Calculated properties

| crystal | space group | method | remark | result |
|---|---|---|---|---|
| FeLi3O4 | C2/m | r2SCAN+U | - | net magnetic moment 0.00 μB per formula unit |
| HfMoNi6 | P-6m2 | r²SCAN | - | total magnetic moment 0.00 μB per formula unit |
| SnZn2SiP4 | I-4 | HSE06 | - | total magnetic moment per formula unit 0.00 μB |
| CuFe2Zr | P-4m2 | r²SCAN | the magnetic order is undecided | total spin moment per formula unit 3.90 μB |
| InCd2AgSe2S2 | Cm | r2SCAN+rVV10 | - | total spin moment 0.00 μB per formula unit |
| NiFe3 | Pm-3n | GGA-PBEsol | - | net moment per formula unit 8.43 μB |
| ScV2Ge | P4mm | r²SCAN | - | total magnetic moment per formula unit 0.85 μ_B |
| Mn3CdCu2O8 | P4_332 | r2SCAN+rVV10 | - | total magnetic moment per formula unit 9.00 μB |
| PdRhFe4 | F-43m | r²SCAN | - | net magnetic moment 12.27 μB/formula unit |
| RuTiBiO6 | P312 | r²SCAN | - | total magnetic moment 0.00 μB/formula unit |
| rock-salt cerium phosphide | - | GGA-PBE | - | total spin moment 0.4 μB/formula unit |
| TlBa2PbO6 | C2/m | r²SCAN | - | total magnetic moment 0.00 μB per formula unit |
| FeMnCsO6 | P312 | GGA-PBEsol | another spin order may be lower | total spin moment 3.54 μB per formula unit |
| GaPtLa | Pnma | BEEF-vdW | - | total spin moment 0.00 μB/formula unit |
| Au3GdO6 | P-1 | r²SCAN | the magnetic order is undecided | net magnetic moment 0.00 μB per formula unit |
| RbMnBr2F | P4/mmm | r2SCAN+U+rVV10 | - | total spin moment 0.00 μB per formula unit |